With r2SCAN+rVV10, we obtain for ZnH<sub>2</sub>SBr<sub>2</sub> (Cmc2<sub>1</sub>) an electron effective mass along the c axis of 0.36 mₑ, a b-axis electron effective mass of 0.94 mₑ and an electron effective mass m<sub>e</sub>* along the a direction of 0.96 mₑ.

With r2SCAN+U, we obtain for CaCr(PO<sub>4</sub>)<sub>2</sub> (P-3) an electron mass m* in the basal (ab) plane of 1.6 mₑ and an electron effective mass along the c axis of 34 mₑ.

With r2SCAN+rVV10, we obtain for CmTeI (Pmmn) a b-axis electron effective mass of 1.8 mₑ, an electron effective mass m<sub>e</sub>* along the a direction of 2.3 mₑ and an electron effective mass along the c axis of 4.8 mₑ.

With r2SCAN+U, we obtain for Li2Fe3VO8 (R-3m) an electron mass m* in the basal (ab) plane of 11 mₑ and an electron effective mass along the c axis of 5.3 mₑ.

Calculations on YScS<sub>3</sub> (Pnma) with r2SCAN yield a b-axis electron effective mass of 0.37 mₑ, an electron effective mass along the c axis of 0.53 mₑ and an electron effective mass m<sub>e</sub>* along the a direction of 0.57 mₑ.

Calculations on BaCeAgS<sub>3</sub> (Cmcm) with r2SCAN+rVV10 yield an electron effective mass m<sub>e</sub>* along the a direction of 0.74 mₑ, a b-axis electron effective mass of 1.1 mₑ and an electron effective mass along the c axis of 1.5 mₑ.

Calculations on SrIr<sub>2</sub>O<sub>6</sub> (P-31m) with r2SCAN yield an electron mass m* in the basal (ab) plane of 2.8 mₑ and an electron effective mass along the c axis of 3.9 mₑ.

Calculations on Pb<sub>4</sub>SeCl<sub>6</sub> (Cm) with r2SCAN+rVV10 yield a b-axis electron effective mass of 0.31 mₑ, an electron m* at 14° relative to the a axis of 0.58 mₑ and a m<sub>e</sub>* at 14° from the ab-plane normal of 0.73 mₑ.